Calculations on NaBiSiO5 (space group P-1) with r2SCAN meta-GGA yield a unit cell volume (Z = 2) of 204.0 Å³.
Calculations on scandium indium nitride (ScInN2) (space group Cm) with BLYP yield a volume of the conventional unit cell of 309.1 Å³, a number of formula units Z of 6 and a volume per atom of 12.88 Å³.
Calculations on As1 Li2 P1 Zn2 (space group P-4m2) with r2SCAN meta-GGA yield a volume of the unit cell of 97.81 Å³ and a number of formula units Z of 1.
Calculations on 9R Li (space group R-3m) with r2SCAN meta-GGA yield a volume of the unit cell (hexagonal axes, 9 atoms) of 188.7 Å³.
With DFT (PBEsol), we obtain for α-AuTi3 (space group Pm-3m) a volume of the unit cell (4 atoms) of 64.90 Å³.
With MACE-MPA-0 (machine-learned potential), we obtain for the Ru-Ni-Pd-Al compound Ru4NiPdAl4 (space group Amm2) a unit cell volume of 270.5 Å³ and a number of atoms in the cell of 20.
With HSE06 hybrid DFT, we obtain for thallium copper selenide (TlCu3Se2) (space group C2/m) a cell volume of 487.2 Å³ and a number of formula units Z of 4.
With r2SCAN+rVV10, we obtain for F2 Se1 Zr1 (space group P4/nmm) a unit cell volume of 126.6 Å³ and a number of formula units Z of 2.
Calculations on lanthanum magnesium silicide (La6Mg23Si) (space group Fm-3m) with r2SCAN meta-GGA yield a volume of the conventional unit cell of 3154 Å³, a number of formula units Z of 4 and a volume per atom of 26.28 Å³.
Calculations on Ir2SiO7 (space group C2/c) with r2SCAN+rVV10 yield a volume of the conventional unit cell of 381.6 Å³ and a number of formula units Z of 4.
Calculations on CaAu2In (space group I4/mmm) with GAM yield a unit cell volume of 184.2 Å³, a number of atoms in the cell of 8 and a volume per atom of 23.03 Å³.
Calculations on L12 Pd3Au with r2SCAN meta-GGA yield a unit cell volume of 62.43 Å³ and a number of atoms in the cell of 4.
With r2SCAN+D3(BJ)-ATM, we obtain for BeAgAuGeO4 (space group I-4) a conventional cell volume of 188.7 Å³ and a number of formula units Z of 2.
With r2SCAN meta-GGA, we obtain for rubidium chloride (RbCl3) (space group P-1) a unit cell volume of 316.7 Å³ and a number of atoms in the cell of 8.
Calculations on the Mg-Pb compound Mg2Pb (space group Fm-3m) with PW91 yield a unit cell volume (Z = 4) of 327.5 Å³.
With PBE0, we obtain for cesium indium telluride (CsInTe2) (space group C2/c) a unit cell volume (64 atoms) of 2851 Å³.